Simulation summary

Compound; Symmetry; Method; Result
SrYPt2Ga2; P-3m1, no. 164; MACE-MPA-0 (machine-learned potential); volume of the conventional unit cell (6 atoms) 135.4 Å³
L1₁-ordered PtCu; -; SevenNet-l3i5 (machine-learned potential); "volume of the conventional unit cell (hexagonal axes) 84.09 Å³; number of formula units Z 3; volume per atom 14.02 Å³"
ScGaO3; R3c; MACE-MPA-0 (machine-learned potential); volume of the conventional unit cell (hexagonal axes, 30 atoms) 328.6 Å³
lead monoselenide (PbSe); P6_3/mmc, no. 194; GFN1-xTB (tight binding); "volume of the conventional unit cell 104.8 Å³; number of atoms in the cell 4; volume per atom 26.20 Å³"
Sc4Mg3Ag3; P4/mmm, no. 123; DFT-r2SCAN; "volume of the conventional unit cell 212.0 Å³; number of formula units Z 1"
PbSi9; I-4, no. 82; GFN1-xTB (tight binding); "volume of the conventional unit cell 469.9 Å³; number of formula units Z 2"
ZrRuTe; F-43m, no. 216; AM05; "volume of the conventional unit cell 244.2 Å³; number of atoms in the cell 12"
Gd2Y6Rh5B12; C2/m, no. 12; PBE+U; "volume of the conventional unit cell 731.0 Å³; number of atoms in the cell 50; volume per atom 14.62 Å³"
La4In2O; I4/mmm; DFT-r2SCAN; "volume of the conventional unit cell 424.0 Å³; number of atoms in the cell 14"
HfZr5O6; P-62m, no. 189; DFT-HSE06; "volume of the conventional unit cell (12 atoms) 152.0 Å³; volume per atom 12.66 Å³"
HfSnSi2CGe3; Cm; r²SCAN+SOC; volume of the conventional unit cell (16 atoms) 322.2 Å³
Hf3N; P6_322, no. 182; DFT-PBEsol; "volume of the conventional unit cell 136.0 Å³; number of atoms in the cell 8; volume per atom 17.00 Å³"
RhC2O5; Pca2_1, no. 29; r²SCAN+rVV10; "volume of the conventional unit cell 813.4 Å³; number of formula units Z 8"
YPt3; R-3m, no. 166; DFT-r2SCAN; volume of the conventional unit cell (hexagonal axes, Z = 12) 830.9 Å³
Pt5InGe; P4/mmm, no. 123; r²SCAN+SOC; "volume of the conventional unit cell 114.2 Å³; number of atoms in the cell 7"
CdZn3GeO6; R3m, no. 160; DFT (LDA); "volume of the conventional unit cell (hexagonal axes) 381.3 Å³; number of formula units Z 3"